HSE06 with spin–orbit coupling gives holes in CuNbF6 [Fm-3m] an absolute Seebeck coefficient S(T = 300 K) at doping level N = 1e+18 cm⁻³ of 842 μV K⁻¹, an absolute Seebeck coefficient S(T = 300 K) at doping level N = 1e+19 cm⁻³ of 644 μV K⁻¹, an absolute Seebeck coefficient S(T = 300 K) at doping level N = 1e+20 cm⁻³ of 445 μV K⁻¹ and an absolute Seebeck coefficient S(T = 300 K) at doping level N = 1e+21 cm⁻³ of 245 μV K⁻¹.
HSE06 with spin–orbit coupling predicts that electrons in the conduction band of barium gallium tantalum oxide Ba2GaTaO6 [Fm-3m, no. 225] has an absolute Seebeck coefficient S(T = 300 K) at doping level N = 1e+18 cm⁻³ of -620 μV K⁻¹, an absolute Seebeck coefficient S(T = 300 K) at doping level N = 1e+19 cm⁻³ of -423 μV K⁻¹, an absolute Seebeck coefficient S(T = 300 K) at doping level N = 1e+20 cm⁻³ of -235 μV K⁻¹ and an absolute Seebeck coefficient S(T = 300 K) at doping level N = 1e+21 cm⁻³ of -103 μV K⁻¹.
HSE06 with spin–orbit coupling predicts that electrons in the conduction band of MgZnGe2O6 [C2/c, no. 15] has an absolute Seebeck coefficient S(T = 300 K) at doping level N = 1e+18 cm⁻³ of -355 μV K⁻¹, an absolute Seebeck coefficient S(T = 300 K) at doping level N = 1e+19 cm⁻³ of -170 μV K⁻¹ and an absolute Seebeck coefficient S(T = 300 K) at doping level N = 1e+20 cm⁻³ of -48 μV K⁻¹.
r2SCAN with spin–orbit coupling predicts that electrons in the conduction band of AgCN4H4 [P-1, no. 2] has an absolute Seebeck coefficient S(T = 300 K) at doping level N = 1e+18 cm⁻³ of -586 μV K⁻¹, an absolute Seebeck coefficient S(T = 300 K) at doping level N = 1e+19 cm⁻³ of -389 μV K⁻¹, an absolute Seebeck coefficient S(T = 300 K) at doping level N = 1e+20 cm⁻³ of -204 μV K⁻¹ and an absolute Seebeck coefficient S(T = 300 K) at doping level N = 1e+21 cm⁻³ of -88 μV K⁻¹.
r2SCAN with spin–orbit coupling gives hole carriers in CaHfGeO5 [C2/c, no. 15] an absolute Seebeck coefficient S(T = 300 K) at doping level N = 1e+18 cm⁻³ of 686 μV K⁻¹, an absolute Seebeck coefficient S(T = 300 K) at doping level N = 1e+19 cm⁻³ of 488 μV K⁻¹, an absolute Seebeck coefficient S(T = 300 K) at doping level N = 1e+20 cm⁻³ of 294 μV K⁻¹ and an absolute Seebeck coefficient S(T = 300 K) at doping level N = 1e+21 cm⁻³ of 111 μV K⁻¹.
HSE06 with spin–orbit coupling gives electrons in the conduction band of calcium-ferrite-type CaGa2O4 an absolute Seebeck coefficient S(T = 300 K) at doping level N = 1e+18 cm⁻³ of -347 μV K⁻¹, an absolute Seebeck coefficient S(T = 300 K) at doping level N = 1e+19 cm⁻³ of -163 μV K⁻¹ and an absolute Seebeck coefficient S(T = 300 K) at doping level N = 1e+20 cm⁻³ of -45 μV K⁻¹.
r2SCAN with spin–orbit coupling gives hole carriers in ilmenite sodium antimonate (remark: The holes are so heavy that they may hop rather than move in bands, which the calculation assumes) an absolute Seebeck coefficient S(T = 300 K) at doping level N = 1e+18 cm⁻³ of 820 μV K⁻¹, an absolute Seebeck coefficient S(T = 300 K) at doping level N = 1e+19 cm⁻³ of 621 μV K⁻¹, an absolute Seebeck coefficient S(T = 300 K) at doping level N = 1e+20 cm⁻³ of 423 μV K⁻¹ and an absolute Seebeck coefficient S(T = 300 K) at doping level N = 1e+21 cm⁻³ of 227 μV K⁻¹.
HSE06 with spin–orbit coupling predicts that electrons in the conduction band of AgAlTeSe [I2_12_12_1, no. 24] has an absolute Seebeck coefficient S(T = 300 K) at doping level N = 1e+18 cm⁻³ of -269 μV K⁻¹, an absolute Seebeck coefficient S(T = 300 K) at doping level N = 1e+19 cm⁻³ of -104 μV K⁻¹ and an absolute Seebeck coefficient S(T = 300 K) at doping level N = 1e+20 cm⁻³ of -28 μV K⁻¹.
HSE06 with spin–orbit coupling predicts that hole carriers in cesium zirconium selenide Cs2ZrSe3 [Cmcm, no. 63] has an absolute Seebeck coefficient S(T = 300 K) at doping level N = 1e+18 cm⁻³ of 563 μV K⁻¹, an absolute Seebeck coefficient S(T = 300 K) at doping level N = 1e+19 cm⁻³ of 366 μV K⁻¹, an absolute Seebeck coefficient S(T = 300 K) at doping level N = 1e+20 cm⁻³ of 183 μV K⁻¹ and an absolute Seebeck coefficient S(T = 300 K) at doping level N = 1e+21 cm⁻³ of 42 μV K⁻¹.
r2SCAN with spin–orbit coupling predicts that holes in As2SeS2 [P21/c] (remark: The undoped crystal's own electrons and holes change the coefficient by 10 μV/K or more up to 10¹⁸ per cm³ at 900 K, and the second set's often at heavier doping and lower temperature too. Those values hang on the gap, and on giving electrons and holes the same relaxation time. r2SCAN usually makes a gap too narrow. HSE06 gives these bands a gap of 1.80 eV) has an absolute Seebeck coefficient S(T = 300 K) at doping level N = 1e+18 cm⁻³ of 541 μV K⁻¹, an absolute Seebeck coefficient S(T = 300 K) at doping level N = 1e+19 cm⁻³ of 348 μV K⁻¹, an absolute Seebeck coefficient S(T = 300 K) at doping level N = 1e+20 cm⁻³ of 178 μV K⁻¹ and an absolute Seebeck coefficient S(T = 300 K) at doping level N = 1e+21 cm⁻³ of 54 μV K⁻¹.
HSE predicts that electrons in the conduction band of promethium oxide [P-3m1, no. 164] has an absolute Seebeck coefficient S(T = 300 K) at doping level N = 1e+18 cm⁻³ of -518 μV K⁻¹, an absolute Seebeck coefficient S(T = 300 K) at doping level N = 1e+19 cm⁻³ of -322 μV K⁻¹, an absolute Seebeck coefficient S(T = 300 K) at doping level N = 1e+20 cm⁻³ of -142 μV K⁻¹ and an absolute Seebeck coefficient S(T = 300 K) at doping level N = 1e+21 cm⁻³ of -51 μV K⁻¹.
HSE06 with spin–orbit coupling gives hole carriers in MgB12C2 [Imma, no. 74] an absolute Seebeck coefficient S(T = 300 K) at doping level N = 1e+18 cm⁻³ of 526 μV K⁻¹, an absolute Seebeck coefficient S(T = 300 K) at doping level N = 1e+19 cm⁻³ of 330 μV K⁻¹, an absolute Seebeck coefficient S(T = 300 K) at doping level N = 1e+20 cm⁻³ of 152 μV K⁻¹ and an absolute Seebeck coefficient S(T = 300 K) at doping level N = 1e+21 cm⁻³ of 86 μV K⁻¹.
r2SCAN with spin–orbit coupling predicts that hole carriers in BaGeSi3O9 [P-6c2, no. 188] has an absolute Seebeck coefficient S(T = 300 K) at doping level N = 1e+18 cm⁻³ of 696 μV K⁻¹, an absolute Seebeck coefficient S(T = 300 K) at doping level N = 1e+19 cm⁻³ of 497 μV K⁻¹, an absolute Seebeck coefficient S(T = 300 K) at doping level N = 1e+20 cm⁻³ of 299 μV K⁻¹ and an absolute Seebeck coefficient S(T = 300 K) at doping level N = 1e+21 cm⁻³ of 107 μV K⁻¹.
HSE06 with spin–orbit coupling predicts that hole carriers in tetragonal perovskite strontium hafnate has an absolute Seebeck coefficient S(T = 300 K) at doping level N = 1e+18 cm⁻³ of 741 μV K⁻¹, an absolute Seebeck coefficient S(T = 300 K) at doping level N = 1e+19 cm⁻³ of 543 μV K⁻¹, an absolute Seebeck coefficient S(T = 300 K) at doping level N = 1e+20 cm⁻³ of 346 μV K⁻¹ and an absolute Seebeck coefficient S(T = 300 K) at doping level N = 1e+21 cm⁻³ of 161 μV K⁻¹.
r2SCAN with spin–orbit coupling gives hole carriers in 6R-lead iodide an absolute Seebeck coefficient S(T = 300 K) at doping level N = 1e+18 cm⁻³ of 460 μV K⁻¹, an absolute Seebeck coefficient S(T = 300 K) at doping level N = 1e+19 cm⁻³ of 268 μV K⁻¹, an absolute Seebeck coefficient S(T = 300 K) at doping level N = 1e+20 cm⁻³ of 126 μV K⁻¹ and an absolute Seebeck coefficient S(T = 300 K) at doping level N = 1e+21 cm⁻³ of 111 μV K⁻¹.
HSE06 with spin–orbit coupling predicts that electrons in fibrous red P [P-1] has an absolute Seebeck coefficient S(T = 300 K) at doping level N = 1e+18 cm⁻³ of -614 μV K⁻¹, an absolute Seebeck coefficient S(T = 300 K) at doping level N = 1e+19 cm⁻³ of -416 μV K⁻¹, an absolute Seebeck coefficient S(T = 300 K) at doping level N = 1e+20 cm⁻³ of -226 μV K⁻¹ and an absolute Seebeck coefficient S(T = 300 K) at doping level N = 1e+21 cm⁻³ of -59 μV K⁻¹.
HSE06 with spin–orbit coupling predicts that electrons in CaAl12Si4O27 [P-3] has an absolute Seebeck coefficient S(T = 300 K) at doping level N = 1e+18 cm⁻³ of -381 μV K⁻¹, an absolute Seebeck coefficient S(T = 300 K) at doping level N = 1e+19 cm⁻³ of -194 μV K⁻¹ and an absolute Seebeck coefficient S(T = 300 K) at doping level N = 1e+20 cm⁻³ of -63 μV K⁻¹.
HSE06 with spin–orbit coupling gives holes in BaHfN2 [P4/nmm] an absolute Seebeck coefficient S(T = 300 K) at doping level N = 1e+18 cm⁻³ of 534 μV K⁻¹, an absolute Seebeck coefficient S(T = 300 K) at doping level N = 1e+19 cm⁻³ of 344 μV K⁻¹, an absolute Seebeck coefficient S(T = 300 K) at doping level N = 1e+20 cm⁻³ of 196 μV K⁻¹ and an absolute Seebeck coefficient S(T = 300 K) at doping level N = 1e+21 cm⁻³ of 78 μV K⁻¹.
HSE06 with spin–orbit coupling gives electrons in the conduction band of Na5Y4Si4O16F [I-4, no. 82] an absolute Seebeck coefficient S(T = 300 K) at doping level N = 1e+18 cm⁻³ of -407 μV K⁻¹, an absolute Seebeck coefficient S(T = 300 K) at doping level N = 1e+19 cm⁻³ of -216 μV K⁻¹ and an absolute Seebeck coefficient S(T = 300 K) at doping level N = 1e+20 cm⁻³ of -70 μV K⁻¹.
HSE06 with spin–orbit coupling predicts that electrons in La2O2(CN2) [P-3m1] has an absolute Seebeck coefficient S(T = 300 K) at doping level N = 1e+18 cm⁻³ of -627 μV K⁻¹, an absolute Seebeck coefficient S(T = 300 K) at doping level N = 1e+19 cm⁻³ of -430 μV K⁻¹, an absolute Seebeck coefficient S(T = 300 K) at doping level N = 1e+20 cm⁻³ of -242 μV K⁻¹ and an absolute Seebeck coefficient S(T = 300 K) at doping level N = 1e+21 cm⁻³ of -83 μV K⁻¹.
HSE06 with spin–orbit coupling predicts that hole carriers in barium calcium vanadium oxide BaCa2V2O8 [R-3, no. 148] (remark: The holes are so heavy that they may hop rather than move in bands, which the calculation assumes) has an absolute Seebeck coefficient S(T = 300 K) at doping level N = 1e+18 cm⁻³ of 823 μV K⁻¹, an absolute Seebeck coefficient S(T = 300 K) at doping level N = 1e+19 cm⁻³ of 625 μV K⁻¹, an absolute Seebeck coefficient S(T = 300 K) at doping level N = 1e+20 cm⁻³ of 426 μV K⁻¹ and an absolute Seebeck coefficient S(T = 300 K) at doping level N = 1e+21 cm⁻³ of 229 μV K⁻¹.
HSE06 with spin–orbit coupling predicts that hole carriers in YSc(BO3)2 [R-3, no. 148] has an absolute Seebeck coefficient S(T = 300 K) at doping level N = 1e+18 cm⁻³ of 723 μV K⁻¹, an absolute Seebeck coefficient S(T = 300 K) at doping level N = 1e+19 cm⁻³ of 525 μV K⁻¹, an absolute Seebeck coefficient S(T = 300 K) at doping level N = 1e+20 cm⁻³ of 329 μV K⁻¹ and an absolute Seebeck coefficient S(T = 300 K) at doping level N = 1e+21 cm⁻³ of 150 μV K⁻¹.
HSE06 with spin–orbit coupling predicts that hole carriers in thortveitite-type calcium pyroarsenate has an absolute Seebeck coefficient S(T = 300 K) at doping level N = 1e+18 cm⁻³ of 716 μV K⁻¹, an absolute Seebeck coefficient S(T = 300 K) at doping level N = 1e+19 cm⁻³ of 518 μV K⁻¹, an absolute Seebeck coefficient S(T = 300 K) at doping level N = 1e+20 cm⁻³ of 322 μV K⁻¹ and an absolute Seebeck coefficient S(T = 300 K) at doping level N = 1e+21 cm⁻³ of 143 μV K⁻¹.
r2SCAN+U with spin–orbit coupling gives electrons in O1-NiO2 [P-3m1] (remark: The undoped crystal's own electrons and holes change the coefficient by 10 μV/K or more up to 10¹⁸ per cm³ at 900 K, and the second set's often at heavier doping and lower temperature too. Those values hang on the gap, and on giving electrons and holes the same relaxation time. HSE06 gives these bands a gap of 2.48 eV) an absolute Seebeck coefficient S(T = 300 K) at doping level N = 1e+18 cm⁻³ of -633 μV K⁻¹, an absolute Seebeck coefficient S(T = 300 K) at doping level N = 1e+19 cm⁻³ of -436 μV K⁻¹, an absolute Seebeck coefficient S(T = 300 K) at doping level N = 1e+20 cm⁻³ of -243 μV K⁻¹ and an absolute Seebeck coefficient S(T = 300 K) at doping level N = 1e+21 cm⁻³ of -89 μV K⁻¹.